{"formula": "SbBr5", "sg": "P63/mmc", "xc": "hybrid DFT (HSE06)", "theoretical minimum direct energy gap [eV]": 1.09}